Simulation summary

Task: estimate the DFT-PBEsol result for orthorhombic ZnPtY2 [Amm2, no. 38].
Answer: resistivity ρ at 300 K 39.3 micro-ohm cm